{"formula": "tetragonal CuFePt6", "sg": "P4/mmm", "xc": "DFT (LDA)", "total spin moment [μB per formula unit]": 3.78}
{"formula": "cubic barium iron tantalate (Ba2FeTaO6)", "sg": "Fm-3m", "xc": "PBE+U", "total spin moment [μB/formula unit]": 0.00}